First-principles data

wurtzite CdSe, Cd diffusing interstitially, ion charge: 2, path: the easiest | r²SCAN+rVV10 on a learned potential's paths | migration barrier 0.35 eV
corundum Al2O3, Cu diffusing interstitially, charge state +2, unpaired electrons: 1 | r2SCAN (remark: this method missed its lab check) | migration barrier (in all three dimensions) 2.09 eV
ScNiGe [Pnma], Ge diffusing interstitially, path: the easiest | r²SCAN on a learned potential's paths | migration barrier 1.22 eV
bixbyite Sc2O3, Au diffusing interstitially, charge state -1 | r2SCAN (remark: In r2SCAN a form with the displaced host atom further from the guest, or the host further rearranged, lies up to 0.8 eV below the lowest compact form) | migration barrier (in all three dimensions) 1.41 eV
zinc blende ZnSe, migration of the In_Zn–V_Zn pair, charge state -1 | r2SCAN | migration barrier (in all three dimensions) 1.37 eV | top of the highest hop in which the guest moves 1.08 eV
4H-SiC, Co diffusing interstitially, charge state +1, unpaired electrons: 2 | HSE06 (remark: this method missed its lab check) | migration barrier (within the (0 0 1) plane) 2.21 eV
zinc blende GaAs, migration of the Be_Ga–V_Ga pair, charge state -4 | RPA+ on r²SCAN's orbitals (remark: The guest and the vacancy have formal charges of one sign, so they may repel, and be kept together only by the definition; this method missed its lab check) | migration barrier (in all three dimensions) 2.04 eV
zinc blende CdTe, Sb diffusing interstitially, charge state +3 | r2SCAN (remark: this method missed its lab check) | migration barrier (in all three dimensions) 0.51 eV
WS2 [P63/mmc], Fe migration by the interstitial mechanism, bulk 2H, charge +1, unpaired electrons: 3 | r2SCAN | migration barrier (within the (0 0 1) plane) 0.49 eV
zircon-type HfSiO4, Ge diffusing interstitially, charge state +4 | HSE06 (remark: r2SCAN's barrier changed by +0.46 eV from the smaller supercell to the larger, so it may not be converged in the cell's size) | migration barrier (along [0 0 1]) 1.25 eV
zinc blende GaSb, K diffusing interstitially, charge state +1 | RPA+ on HSE06's orbitals | migration barrier (in all three dimensions) 1.48 eV
Ge, Cr migration by the interstitial mechanism, diamond-cubic, charge +1, unpaired electrons: 5 | HSE06 | migration barrier (in all three dimensions) 0.46 eV
β-Si3N4, Ar diffusing interstitially, charge state 0 | HSE06 | migration barrier (along [0 0 1]) 0.05 eV
rhombohedral YOF, Pt diffusing interstitially, charge state 0 | HSE06 | migration barrier (within the (0 0 1) plane) 1.53 eV
MoS2, Zn migration by the interstitial mechanism, bulk 2H, charge +2 | RPA+ on r²SCAN's orbitals (remark: this method missed its lab check) | migration barrier (within the (0 0 1) plane) 0.51 eV
zircon-type ZrSiO4, migration of the N_O–V_O pair, charge state -1 | HSE06 (remark: At the highest saddle the closed shell isn't the lowest electronic state; this method missed its lab check) | migration barrier (in all three dimensions) 4.21 eV
L12 Ni3Pt, Ni vacancy hopping, path: the easiest | r²SCAN on a learned potential's paths | migration barrier 1.06 eV
Ag2MgSiTe4 [I-42m], Ag vacancy hopping, ion charge: 1, path: the easiest | HSE06 on a learned potential's paths | migration barrier 0.68 eV
Eu4OBr6 [P6_3mc], Eu vacancy hopping, ion charge: 2, path: the easiest | HSE06 on a learned potential's paths | migration barrier 1.77 eV
Cu2O [Pn-3m], Ni migration by the interstitial mechanism, cuprite, charge 0 | r2SCAN (remark: At the highest saddle the closed shell isn't the lowest electronic state) | migration barrier (in all three dimensions) 0.54 eV
diamond-cubic C, Cr diffusing interstitially, charge state 0 | r2SCAN (remark: At the highest saddle the closed shell isn't the lowest electronic state) | migration barrier (in all three dimensions) 3.28 eV
orthorhombic GeSe, Ge vacancy hopping, ion charge: 2, path: the easiest | HSE06 on a learned potential's paths | migration barrier 0.90 eV
Ba2CuZnO2Se2 [P3m1], Cu vacancy hopping, path: the easiest | r²SCAN on a learned potential's paths | migration barrier 0.89 eV
zinc blende ZnTe, Ni diffusing interstitially, charge state 0 | RPA+ on r²SCAN's orbitals (remark: this method missed its lab check) | migration barrier (in all three dimensions) 0.40 eV